Computed values

HSE06+BSE run on pyrochlore Lu2Sn2O7 finished: n at 589 nm including e–h interaction = 2.033